Simulation summary

Task: estimate the DFT (r2SCAN) result for Sr3PdIrO6 (space group C2/c, monoclinic).
Answer: valence-band separation Ev1 − Ev2 within the VBM spin channel 0.15 eV

Task: estimate the r2SCAN+rVV10 result for C13H18Cl2FeN4O (space group P1).
Answer: valence-band separation Ev1 − Ev2 within the VBM spin channel 2.66 eV and absolute VBM↑–VBM↓ separation 1.26 eV